AlCoPdTi (space group F4̄3m) by r2SCAN → G-modulus 81.0 GPa, Young's modulus 209 GPa, lateral contraction ratio ν 0.29, density ρ 7.18 g/cm3, hydrostatic bulk modulus 168 GPa, universal elastic anisotropy index 0.81
AuCl₃ (space group P2₁/c), under uniaxial strain of -0.5% in the [100] direction by rev-vdW-DF2 → computed band gap Eg 1.0 eV
Al₂P₄Sr₃ (space group C2/c) by r²SCAN+D3(BJ)-ATM → computed band gap Eg 1.6 eV
Mn6P2Te3 (space group Cmme) by r²SCAN+rVV10 → volume per atom 23 Å³/atom
ordered MoAs₀.₇₅P₀.₂₅ (space group Pm), V_P× center, 32 atoms per supercell, pure elements as reference by r²SCAN+SOC (remark: doubtful: it includes the strain energy of another functional's geometry) → defect formation enthalpy ΔHf 3.6 eV
half-Heusler TiPtGe (space group F-43m), +3% biaxial strain in the (110) plane, other dimensions held by SCAN+rVV10 → strain energy Es 37.50 meV per atom, mean in-plane stress (negative in compression) 10.99 GPa
body-centered tetragonal In by PBEsol → ρλ perpendicular to the c-axis 7.354 10⁻¹⁶ Ω m², out-of-plane (c-axis) ρλ product 7.217 10⁻¹⁶ Ω m²
H₄Mg₂Rh (space group Immm) by r2SCAN → heat of formation -0.4 eV per atom
Ba₂OTe (space group P4/nmm), electron carriers by r²SCAN + SOC → maximum PF/τ at room temperature 3.1 ×10¹⁰ W/(m K² s), maximum PF/τ at 600 K 8.4 ×10¹⁰ W/(m K² s), maximum PF/τ at 900 K 14 ×10¹⁰ W/(m K² s)
Cu₂GeHgSe₂Te₂ (space group Fmm2) by r²SCAN+rVV10 → G-modulus 22.1 GPa, Young's modulus 58.9 GPa, lateral contraction ratio ν 0.33, density ρ 6.62 g/cm3, hydrostatic bulk modulus 59.2 GPa, universal elastic anisotropy index 0.89
Cs4Re6Se13 (space group C2/c) by r²SCAN+rVV10 → electron effective mass m* 2.10 m_0
Ba₄GdO₁₂Pt₃ (space group C2/m) by r2SCAN → volume per atom 15 Å³/atom
O₇Se₂Tb₂ (space group P4₂/ncm) by r2SCAN (remark: 4f moments left out) → magnetic moment 0.0 Bohr magnetons per atom
Y6Al3O (space group Cmc21) by r²SCAN+rVV10 → heat of formation -0.9 eV per atom
TiVN (space group P3m1), (11-20) surface, 8.7 Å film by r2SCAN → magnetic moment 0.2 Bohr magnetons per atom
Al0.6875Ga0.3125As0.4375Sb0.5625/Al0.625Ga0.375As0.8125Sb0.1875 on InP(001) by HSE06 + SOC → hole barrier from Al₀.₆₈₇₅Ga₀.₃₁₂₅As₀.₄₃₇₅Sb₀.₅₆₂₅ into Al₀.₆₂₅Ga₀.₃₇₅As₀.₈₁₂₅Sb₀.₁₈₇₅ 0.211 eV, computed Eg(Al₀.₆₈₇₅Ga₀.₃₁₂₅As₀.₄₃₇₅Sb₀.₅₆₂₅) 1.483 eV